Computed values

| Compound | Space group | System | Functional | net spin magnetization integrated over the cell [μ_B] | max. atomic spin moment m_s [μ_B] |
|---|---|---|---|---|---|
| Pt2MnTa | P4/mmm | Ta-site Hf, 1 in 8 | optB86b-vdW | 16.5 | 2.499 |
| GaS | R-3m | Ga-site Ni, 1 in 14 | r2SCAN+rVV10 | 1 | 0.809 |